crystal & space group & case & theory & result \\
\hline
BaScReO$_6$ & P312 & - & r²SCAN & ΔH$_f$ -2.73 eV/atom \\
ordered BaTe$_{0.5}$Se$_{2.5}$ & Cm & - & r2SCAN+rVV10 and r2SCAN & second-order elastic constant C$_{46}$ -11.1 GPa \\
La$_2$Be$_2$O$_5$ & C2/c & p-type conduction & HSE06 with spin–orbit coupling & maximum power factor per unit relaxation time (PF/τ) at 300 K 11 ×10¹⁰ W/(m K² s); maximum power factor per unit relaxation time (PF/τ) at 600 K 26 ×10¹⁰ W/(m K² s); maximum power factor per unit relaxation time (PF/τ) at 900 K 35 ×10¹⁰ W/(m K² s) \\
Hf3ZrP4O2 & Amm2 & - & MACE-MPA-0 (machine-learned potential) & ΔH$_f$ -1.57 eV/atom \\